Calculated properties

Crystal	Space group	Method	Result
CeRh2As2	P4/nmm	r2SCAN	resistivity times mean free path along worst axis 36.1 ×10⁻¹⁶ Ω m²; spin polarisation of current 17 %
hcp elemental sodium	-	r2SCAN	resistivity times mean free path along worst axis 15.2 ×10⁻¹⁶ Ω m²
Mg5PdIn2	I4/mmm	r2SCAN	resistivity times mean free path along worst axis 11.6 ×10⁻¹⁶ Ω m²
YNi3B2	P6/mmm	r2SCAN	resistivity times mean free path along worst axis 9.99 ×10⁻¹⁶ Ω m²
Rh2In9	P2_1/c	r2SCAN	resistivity times mean free path along worst axis 37.5 ×10⁻¹⁶ Ω m²
Y4Nb2Al3C3	C2/c	r2SCAN	resistivity times mean free path along worst axis 79.9 ×10⁻¹⁶ Ω m²
Li3Mn2Cl8	C2/m	r2SCAN+U	resistivity times mean free path along worst axis 134 ×10⁻¹⁶ Ω m²; spin polarisation of current 100 %
Tl5Cu14Se10	C2/m	r2SCAN	resistivity times mean free path along worst axis 253 ×10⁻¹⁶ Ω m²
NbCr2Si6	C222	r2SCAN	resistivity times mean free path along worst axis 270 ×10⁻¹⁶ Ω m²
CaAgAu2Ga2	P-3m1	r2SCAN	resistivity times mean free path along worst axis 17.2 ×10⁻¹⁶ Ω m²
Y12Cu5Al	Immm	r2SCAN	resistivity times mean free path along worst axis 42.8 ×10⁻¹⁶ Ω m²
Ba2LaS3	P-3m1	r2SCAN+rVV10	resistivity times mean free path along worst axis 111 ×10⁻¹⁶ Ω m²
V2MnAl	Immm	r2SCAN	resistivity times mean free path along worst axis 32.6 ×10⁻¹⁶ Ω m²
La2Fe2Si2C	C2/m	r2SCAN	resistivity times mean free path along worst axis 152 ×10⁻¹⁶ Ω m²
Sr2Ag4ZnAl3	P-4m2	r2SCAN	resistivity times mean free path along worst axis 18.9 ×10⁻¹⁶ Ω m²
Y4Cu3Bi8	P-4m2	r2SCAN+rVV10	resistivity times mean free path along worst axis 83.5 ×10⁻¹⁶ Ω m²
Sc2MgCo9	R-3m	r2SCAN	resistivity times mean free path along worst axis 18.2 ×10⁻¹⁶ Ω m²; spin polarisation of current 64 %
Ba3Zn10In	Immm	r2SCAN	resistivity times mean free path along worst axis 32.8 ×10⁻¹⁶ Ω m²
Ca2CuAuSb2	Pm	r2SCAN	resistivity times mean free path along worst axis 854 ×10⁻¹⁶ Ω m²
Ca3Au2	R-3	r2SCAN	resistivity times mean free path along worst axis 28.2 ×10⁻¹⁶ Ω m²
Sc4GeS2	Cmcm	r2SCAN	resistivity times mean free path along worst axis 30.0 ×10⁻¹⁶ Ω m²
Cu2InSe2S	Cc	r2SCAN	resistivity times mean free path along worst axis 33.9 ×10⁻¹⁶ Ω m²
SrNbO3	Imma	r2SCAN	resistivity times mean free path along worst axis 14.9 ×10⁻¹⁶ Ω m²
Y2RuIn3	P6_3/mmc	r2SCAN	resistivity times mean free path along worst axis 32.0 ×10⁻¹⁶ Ω m²
ScIrAl2	Cmcm	r2SCAN	resistivity times mean free path along worst axis 15.4 ×10⁻¹⁶ Ω m²
Ir3ZnAl2	P4/mmm	r2SCAN	resistivity times mean free path along worst axis 20.2 ×10⁻¹⁶ Ω m²
LaNi2P2	I4/mmm	r2SCAN	resistivity times mean free path along worst axis 12.3 ×10⁻¹⁶ Ω m²
AgAu6Zn2	P-62m	r2SCAN	resistivity times mean free path along worst axis 13.7 ×10⁻¹⁶ Ω m²
HfAg5	C2/m	r2SCAN	resistivity times mean free path along worst axis 19.3 ×10⁻¹⁶ Ω m²
SrRhCuAs2	I-4m2	r2SCAN	resistivity times mean free path along worst axis 23.8 ×10⁻¹⁶ Ω m²
HoMn4Al8	I4/mmm	r2SCAN	resistivity times mean free path along worst axis 36.3 ×10⁻¹⁶ Ω m²
CuAu4Ga2	R-3m	r2SCAN	resistivity times mean free path along worst axis 13.7 ×10⁻¹⁶ Ω m²